When cubic LaRh₂(110) grown on orthorhombic CoGe₂(201) is calculated with r2SCAN+rVV10, the ideal work of separation (W_sep) is 3.35 J/m², the shortest nearest-neighbour distance across the interface is 2.40 angstrom and the work function of LaRh₂ minus that of CoGe₂ is -0.92 eV. We ran r2SCAN+rVV10 on P63mc MoN(10-10) on P4/mmm MnPt(001) and found that its ideal work of separation (W_sep) is 3.56 J/m² and its shortest nearest-neighbour distance across the interface is 1.93 angstrom. We ran r2SCAN+rVV10 on hexagonal C(0001) grown on hexagonal BN(0001) (remark: this method failed a lab check: work of separation) and found that its ideal work of separation (W_sep) is 0.425 J/m². We ran r2SCAN+rVV10 on cubic PbTe(100) grown on cubic NaF(100), fit 2 and found that its ideal work of separation (W_sep) is 0.259 J/m², its shortest nearest-neighbour distance across the interface is 2.96 angstrom and its interface dipole is 0.578 eV. We ran r2SCAN+rVV10 on Ni(111) on ThO2(110) (fluorite structure) (remark: this method failed a lab check: a work of adhesion's change between two substrates) and found that its separation work is 1.25 J/m², its min(W_sep, 2γ_metal) is 1.25 J/m² and its equilibrium wetting angle θ_eq is 120 °. In experiments on Ni on ThO2, the work of adhesion is 1.1 J/m² (1473 K, solid metal, equilibrium particle profile). We ran r2SCAN+rVV10 on InSe(0001) (P6₃/mmc) grown on grossite CaAl₄O₇(100) and found that its ideal work of separation (W_sep) is 0.31 J/m², its shortest nearest-neighbour distance across the interface is 2.91 angstrom and its interface dipole is 0.10 eV. When half-Heusler NbFeSb(110) grown on rhombohedral RbDyO₂(0001) is calculated with r2SCAN+rVV10, the ideal work of separation (W_sep) is 0.35 J/m², the shortest nearest-neighbour distance across the interface is 3.68 angstrom and the interface dipole is 2.57 eV. We ran r2SCAN+rVV10 on tetragonal MnIr(112) grown on cubic LiBr(100), fit 3 (remark: this method failed a lab check: work of separation) and found that its ideal work of separation (W_sep) is 0.736 J/m². When rhombohedral MgPSe₃(0001) grown on tetragonal CuGaSe₂(101) is calculated with r2SCAN+rVV10, the ideal work of separation (W_sep) is 0.188 J/m², the shortest nearest-neighbour distance across the interface is 3.42 angstrom and the interface dipole is -0.00588 eV. When hexagonal TaB₂(101̄1) grown on rhombohedral PdCoO₂(011̄2) is calculated with r2SCAN+rVV10, the ideal work of separation (W_sep) is 2.14 J/m², the shortest nearest-neighbour distance across the interface is 1.48 angstrom and the work function of TaB₂ minus that of PdCoO₂ is -0.58 eV. We ran r2SCAN+rVV10 on rhombohedral InF₃(011̄2) grown on hexagonal MoSe₂(0001) and found that its ideal work of separation (W_sep) is 0.254 J/m², its shortest nearest-neighbour distance across the interface is 2.99 angstrom and its interface dipole is 0.194 eV. We ran r2SCAN+rVV10 on a Pt(111)/tugarinovite-type MoO₂(1̄01) stack (remark: this method failed its lab check) and found that its separation work is 1.37 J/m², its min(W_sep, 2γ_metal) is 1.37 J/m² and its equilibrium wetting angle θ_eq is 110 °.